{"formula": "Ru2NiSi6", "sg": "I4/mmm", "xc": "PBEsol", "unit cell volume (Z = 2) [Å³]": 255.2}